First-principles data

We ran r2SCAN+rVV10 on Fm3̄m LaS(100) on a Fm3̄m ScSb(100) substrate and found that its work per unit area to separate the interface into two free surfaces is 1.47 J/m², its shortest interatomic distance across the interface is 2.78 Å and its work function difference (LaS minus ScSb) is -2.25 eV.
We ran r2SCAN+rVV10 on Fm3̄m K₂S(110) on a R3̄m KPrS₂(0001) substrate, coincidence cell 2 and found that its work per unit area to separate the interface into two free surfaces is 0.480 J/m², its shortest interatomic distance across the interface is 2.95 Å and its interface dipole potential is 1.77 eV.
When Fm3̄m CaF₂(111) on a P6₃/mmc MoTe₂(0001) substrate is calculated with r2SCAN+rVV10, the work per unit area to separate the interface into two free surfaces is 0.260 J/m², the shortest interatomic distance across the interface is 3.19 Å and the interface dipole potential is 0.0914 eV.
We ran r2SCAN+rVV10 on Pt(001) in contact with Ti-terminated tetragonal perovskite-type PbTiO₃(100) (remark: this method failed a lab check: a work of adhesion's change between two substrates) and found that its reversible work per unit area to separate the interface into two free surfaces is 1.37 J/m², its work of adhesion Wad (at most 2γ_metal) is 1.37 J/m² and its Young's contact angle is 117 °.
We ran r2SCAN+rVV10 on Pm3̄m CsPbCl₃(110) on a F4̄3m InP(110) substrate and found that its work per unit area to separate the interface into two free surfaces is 0.455 J/m², its shortest interatomic distance across the interface is 2.54 Å and its interface dipole potential is -0.602 eV.
When Pd(111) on SiC(110) (zinc blende structure) is calculated with r2SCAN+rVV10 (remark: this method failed its lab check), the reversible work per unit area to separate the interface into two free surfaces is 3.85 J/m², the work of adhesion Wad (at most 2γ_metal) is 3.78 J/m² and the Young's contact angle is 0 °.
When P3̄m1 CaMg₂Sb₂(0001) on a F4̄3m SiGe(110) substrate is calculated with r2SCAN+rVV10, the work per unit area to separate the interface into two free surfaces is 0.991 J/m², the shortest interatomic distance across the interface is 2.57 Å and the interface dipole potential is -1.88 eV.
When Im-3m Ta(111) on P63/mmc MoTe2(0001) is calculated with r2SCAN+rVV10 (remark: this method failed a lab check: work of separation), the work per unit area to separate the interface into two free surfaces is 1.38 J/m².